K2C3O7 (#5) by DFT (r2SCAN) -> magnetic moment per formula unit 0.00 μB
FeCo4Zn5 (#123) by DFT (r2SCAN) (remark: another spin order may be lower) -> magnetic moment per formula unit 9.02 μB
RhCo2 (#227) by DFT (r2SCAN) -> magnetic moment per formula unit 4.85 μB
Fe2CoPt2Mn2Ni (#12) by DFT (r2SCAN) (remark: another spin order may be lower) -> magnetic moment per formula unit 17.16 μB